Simulation summary

| crystal | symmetry | case | method | remark | number of unpaired electrons outside 4f shells in charge state 0 | number of unpaired electrons outside 4f shells in charge state -1 |
|---|---|---|---|---|---|---|
| TiSiO4 | F-43m | substitutional Tb impurity at the Ti site | r2SCAN with HSE06 band edges | further charges may be stable | 1 | 0.00 |